Computed values

At the PET-MAD-S 1.6 (machine-learned potential) level, BaSrPb2O6 (Imm2) shows a volume of the conventional unit cell (20 atoms) of 307.6 Å³.